{"compound": "F₇OPSn", "space_group": "Pbca, no. 61", "system": "gallium incorporated on the tin sublattice (Ga_Sn)", "method": "the study of a defect (r2SCAN+rVV10, along one configuration coordinate)", "width of the defect's emission band at half its height, at 300 K [eV]": 1.01, "defect's Huang-Rhys factor": 52.9}